[r2SCAN] CrO6ScTe in #163, neutral point defect V_{O}, O-rich: energy of formation = 3.49 eV
[PET-OMat-S (machine-learned potential)] Br5Li3Tl2 in #12, neutral point defect V_{Br} (site 3 of 3), vs. pure elements, 30 atoms/cell: energy of formation = 3.00 eV
[r²SCAN+SOC] Li2S4ThTl2 in #12, neutral point defect V_{Tl}, vs. pure elements, 36 atoms/cell (remark: doubtful: it includes the strain energy of another functional's geometry): energy of formation = 1.85 eV
[AM05] Ni5Ga2Si in I4/mmm, neutral Si-on-Ni antisite (next to 8 Ni and 4 Si), 32-atom cell, from the pure elements (remark: doubtful: it includes the strain energy of another functional's geometry): energy of formation = -0.48 eV
[MACE-MPA-0 (machine-learned potential)] MgSeTe3Zn3 in #160, neutral point defect Se_{Te} (site 3 of 3), vs. pure elements, 32 atoms/cell: energy of formation = -0.38 eV
[HSE06] PdZn3 in #12, neutral point defect V_{Pd}, 32-atom simulation cell, Pd-rich chemical potentials (remark: doubtful: it includes the strain energy of another functional's geometry): energy of formation = 2.06 eV
[r²SCAN+rVV10] AuCsSeTe2 in #15, neutral point defect V_{Te}, vs. pure elements, 40 atoms/cell: energy of formation = 0.43 eV
[r2SCAN] Ga8As5Sb3 in Pmm2, neutral As vacancy (site 3 of 4), 32-atom cell, from the pure elements: energy of formation = 3.61 eV
[r2SCAN] Y4AsPSe2 in P2/m, neutral P vacancy, 32-atom cell, from the pure elements: energy of formation = 4.61 eV
[r2SCAN] NbIrSn in F-43m, neutral Ir vacancy, Ir-rich: energy of formation = 4.45 eV
[r2SCAN] La2PdZn3 in #25, neutral point defect V_{Pd}, Pd-rich: energy of formation = 2.10 eV
[r2SCAN] chalcopyrite AgAlS2 in I-42d, neutral S vacancy, S-rich: energy of formation = 3.13 eV
[r2SCAN] PSY in #62, neutral point defect V_{P}, P-rich: energy of formation = 1.56 eV
[HSE06] BCaNi3Pd in #191, neutral point defect V_{Pd}, vs. pure elements, 36 atoms/cell (remark: doubtful: it includes the strain energy of another functional's geometry): energy of formation = 1.69 eV
[r²SCAN+U] Ca2CrSbO6 in P21/c, neutral Ca vacancy, Ca-rich: energy of formation = 8.63 eV
[BLYP] F2HLi in #194, neutral point defect V_{Li}, vs. pure elements, 32 atoms/cell (remark: doubtful: it includes the strain energy of another functional's geometry): energy of formation = 7.51 eV